- B2 Pb1 Sn1 Ti4 in No. 10: r2SCAN meta-GGA cell volume (Z = 1) 131.2 Å³
- cubic BaSnO3 in No. 221: r2SCAN meta-GGA cell volume (5 atoms) 70.68 Å³